Computed values

When Ir2RhCu [I-4m2] (on the lattice of Ir2RhPt) is calculated with r²SCAN, the resistivity at 300 K is 16 μΩ cm.